Simulation summary

r2SCAN predicts that CaZn₂AlSi [I4̄m2] has a zinc 3d occupation number per atom of 9.9, a DOS-weighted average of E − E_F over occupied Zn 3d states of -7.89 eV, an aluminum 3p occupation number per atom of 2.8, a DOS-weighted average of E − E_F over occupied Al 3p states of -3.77 eV, a silicon 3p occupation number per atom of 3.6 and a DOS-weighted average of E − E_F over occupied Si 3p states of -3.56 eV.
r2SCAN+U+rVV10 predicts that MnHfF₆ [C2/m] has a cell volume per atom of 13.7 Å^3/atom.
r2SCAN gives AcRh₃Sn₂ [P6/mmm] a 400–700 nm absorption cross section per volume of a sphere in water in the small-particle limit of 20 μm²/μm³ and a 700–1350 nm absorption cross section per volume of a sphere in water in the small-particle limit of 4.6 μm²/μm³.
r2SCAN predicts that Er₂MgGe₂ [P4/mbm] has a T_c (μ* = 0.10, no 4f moments) of 0.00 K and a T_c (μ* = 0.16, no 4f moments) of 0.00 K.